r2SCAN meta-GGA predicts that Ga2GeO5 [C2/c] has a share of the lattice thermal conductivity that is tunnelling between modes at 300 K by the Boltzmann equation in r2SCAN of 8 %, a ratio of the lattice thermal conductivity in r2SCAN at 300 K in the best direction to that in the worst of 1.2, a lattice thermal conductivity in r2SCAN at 300 K in the worst direction of 6.69 W/(m K), a mean width of the phonons, as a share of their frequency, in r2SCAN at 300 K of 1.9 %, a lattice thermal conductivity in its best direction at 300 K by the Boltzmann equation in r2SCAN of 7.87 W/(m K) and a free path beyond which half of the heat is carried at 300 K by the Boltzmann equation in r2SCAN of 32.1 nm. r2SCAN meta-GGA gives skutterudite iridium triarsenide a share of the lattice thermal conductivity that is tunnelling between modes at 300 K by the Boltzmann equation in r2SCAN of 1 %, a ratio of the best direction's lattice thermal conductivity to the worst's at 300 K by the Boltzmann equation in r2SCAN of 1.00, a lattice thermal conductivity in its worst direction at 300 K by the Boltzmann equation in r2SCAN of 24.69 W/(m K), a mean width of the phonons, as a share of their frequency, at 300 K by the Boltzmann equation in r2SCAN of 0.2 %, a lattice thermal conductivity in its best direction at 300 K by the Boltzmann equation in r2SCAN of 24.69 W/(m K) and a free path beyond which half of the heat is carried at 300 K by the Boltzmann equation in r2SCAN of 192.3 nm.